Calculated properties

Calculations on Sn13Te10S3 (space group R3, no. 146) (temperature: 300, bands: hse06, carriers: holes, doping: 19) with perturbation theory (r2SCAN) yield a high-frequency dielectric constant used as input to AMSET of 34.5.
Calculations on ZrPbO4 (space group P2/c, no. 13) (temperature: 900, bands: hse06, carriers: electrons, doping: 19) with perturbation theory (r2SCAN) yield a high-frequency dielectric constant used as input to AMSET of 5.4.